First-principles data

PET-MAD-S 1.6 (machine-learned potential) predicts that Hf4Ti8BiSb3 (Cm) has a volume of the conventional unit cell (32 atoms) of 632.8 Å³.

WC gives tetragonal PbTiO3 a volume of the unit cell (5 atoms) of 61.83 Å³ and a volume per atom of 12.37 Å³.